Computed values

With r2SCAN+D3(BJ), we obtain for Zr4Se3S5 (Cm) a volume of the unit cell of 580.0 Å³ and a number of formula units Z of 2.

With PET-OMAD-S (machine-learned potential), we obtain for CuInTe2 (I-42d) a unit-cell volume (Z = 4) of 475.9 Å³.

Calculations on LiAuS2 (C2/c) with SevenNet-0 (machine-learned potential) yield a cell volume (Z = 4) of 314.0 Å³.

With r2SCAN meta-GGA, we obtain for BaSrZrTaO6 (P42/mmc) a unit cell volume (20 atoms) of 279.5 Å³ and a volume per atom of 13.98 Å³.

With DFT (PBEsol), we obtain for Ni2AgAl (Fmmm) a volume of the conventional unit cell (Z = 4) of 201.7 Å³ and a volume per atom of 12.61 Å³.

Calculations on tetragonal Li$_3$TaO$_4$ (lithium orthotantalate) (I$\bar{4}$2m) with AM05 yield a unit-cell volume (Z = 2) of 185.5 Å³.

Calculations on monoclinic NbMo$_7$ (C2/m) with DFT-LDA yield a unit cell volume (16 atoms) of 245.5 Å³ and a volume per atom of 15.35 Å³.

With vdW-DF-cx, we obtain for NaLi3B2F10 (C2/m) a cell volume V (32 atoms) of 356.0 Å³.

Calculations on Co2 Mg3 Sc1 Y1 (#12) with r2SCAN+rVV10 yield a unit-cell volume (28 atoms) of 563.3 Å³ and a volume per atom of 20.12 Å³.

With EAM (force field), we obtain for monoclinic WPd$_3$Au (Cm) a cell volume (Z = 2) of 160.0 Å³.

With MS1, we obtain for tetragonal Ti$_2$Si (P4/nmm) a cell volume (Z = 2) of 94.92 Å³.

With r2SCAN meta-GGA, we obtain for monoclinic CsNaZn$_3$O$_4$ (Cm) a unit-cell volume of 255.2 Å³ and a number of atoms in the cell of 18.